Q: What does r2SCAN+U give for monoclinic MgVF<sub>6</sub> (magnesium vanadium fluoride) [C2]?
A: The effective mass of holes in a direction inclined at 10° to [101] is 5.7 m₀ and the effective mass of holes in a direction inclined at 7° to [10−1] is 8.2 m₀.

Q: What does HSE give for the point defect Pb<sub>Bi</sub> in orthorhombic Bi<sub>2</sub>Se<sub>2</sub>S [Pnma] (site 4c at 0.01 0.25 0.17)?
A: The (+3/+1) thermodynamic transition level above the valence band edge is 0.25 eV, the (+3/+1) thermodynamic transition level below the conduction band edge is 1.28 eV, the (+1/-1) thermodynamic transition level above the valence band edge is 0.42 eV and the (+1/-1) thermodynamic transition level below the conduction band edge is 1.12 eV.

Task: estimate the MACE-MPA-0 (machine-learned potential) result for BaCu4As2 [Cmmm] (on the lattice of BaCu4P2).
Answer: lowest zone-center optical phonon frequency (negative if imaginary) 53.48 cm^-1

Q: What does r²SCAN give for orthorhombic La-Ir-Al compound LaIrAl [Pbcm]?
A: The Ir–Al nearest-neighbor distance is 2.58 Å and the La–Ir nearest-neighbor distance is 3.02 Å.